First-principles data

crystal; space group; functional; result
Co₂Mg₃La₄; #10; r²SCAN; "44 component of the elastic stiffness tensor in Voigt notation 28.1 GPa; 55 component of the elastic stiffness tensor in Voigt notation 22.7 GPa; 66 component of the elastic stiffness tensor in Voigt notation 22.5 GPa; 15 component of the elastic stiffness tensor in Voigt notation 4.0 GPa; 25 component of the elastic stiffness tensor in Voigt notation 0.7 GPa; 35 component of the elastic stiffness tensor in Voigt notation -2.3 GPa"
HgTl₄Br₆; #128; r²SCAN+rVV10; "11 component of the elastic stiffness tensor in Voigt notation 32.7 GPa; 12 component of the elastic stiffness tensor in Voigt notation 15.5 GPa; 13 component of the elastic stiffness tensor in Voigt notation 18.1 GPa; 33 component of the elastic stiffness tensor in Voigt notation 33.1 GPa; 44 component of the elastic stiffness tensor in Voigt notation 13.1 GPa; 66 component of the elastic stiffness tensor in Voigt notation 12.4 GPa"
Ir₄ScY; #216; r²SCAN; "11 component of the elastic stiffness tensor in Voigt notation 311 GPa; 12 component of the elastic stiffness tensor in Voigt notation 180 GPa; 44 component of the elastic stiffness tensor in Voigt notation 113 GPa"
NbRhPt4; C2/m; r²SCAN; "11 component of the elastic stiffness tensor in Voigt notation 427 GPa; 12 component of the elastic stiffness tensor in Voigt notation 199 GPa; 13 component of the elastic stiffness tensor in Voigt notation 188 GPa; 22 component of the elastic stiffness tensor in Voigt notation 416 GPa; 23 component of the elastic stiffness tensor in Voigt notation 188 GPa; 33 component of the elastic stiffness tensor in Voigt notation 455 GPa"
Bi3Mn2O7; P21; r²SCAN+U; 46 component of the elastic stiffness tensor in Voigt notation 4.0 GPa
Al₃ZnLa; #107; r²SCAN; "11 component of the elastic stiffness tensor in Voigt notation 131 GPa; 12 component of the elastic stiffness tensor in Voigt notation 41.3 GPa; 13 component of the elastic stiffness tensor in Voigt notation 52.4 GPa; 33 component of the elastic stiffness tensor in Voigt notation 141 GPa; 44 component of the elastic stiffness tensor in Voigt notation 60.1 GPa; 66 component of the elastic stiffness tensor in Voigt notation 58.3 GPa"
AgPrAs₂; #62; r²SCAN; "44 component of the elastic stiffness tensor in Voigt notation 60.7 GPa; 55 component of the elastic stiffness tensor in Voigt notation 43.4 GPa; 66 component of the elastic stiffness tensor in Voigt notation 43.5 GPa"
Sn₄Pd; #125; r²SCAN; "11 component of the elastic stiffness tensor in Voigt notation 104 GPa; 12 component of the elastic stiffness tensor in Voigt notation 53.2 GPa; 13 component of the elastic stiffness tensor in Voigt notation 41.0 GPa; 33 component of the elastic stiffness tensor in Voigt notation 86.4 GPa; 44 component of the elastic stiffness tensor in Voigt notation 19.7 GPa; 66 component of the elastic stiffness tensor in Voigt notation 14.1 GPa"
YScO₄; #8; r²SCAN; 46 component of the elastic stiffness tensor in Voigt notation 10.9 GPa
YHf2Pt2; I4/mmm; r²SCAN; "11 component of the elastic stiffness tensor in Voigt notation 209 GPa; 12 component of the elastic stiffness tensor in Voigt notation 86.3 GPa; 13 component of the elastic stiffness tensor in Voigt notation 109 GPa; 33 component of the elastic stiffness tensor in Voigt notation 188 GPa; 44 component of the elastic stiffness tensor in Voigt notation 36.2 GPa; 66 component of the elastic stiffness tensor in Voigt notation 56.7 GPa"
CrFeBi₂O₆; #146; r²SCAN+U; 15 component of the elastic stiffness tensor in Voigt notation 5.2 GPa
Rh₃YB₂; #191; r²SCAN; "11 component of the elastic stiffness tensor in Voigt notation 401 GPa; 12 component of the elastic stiffness tensor in Voigt notation 115 GPa; 13 component of the elastic stiffness tensor in Voigt notation 171 GPa; 33 component of the elastic stiffness tensor in Voigt notation 316 GPa; 44 component of the elastic stiffness tensor in Voigt notation 108 GPa"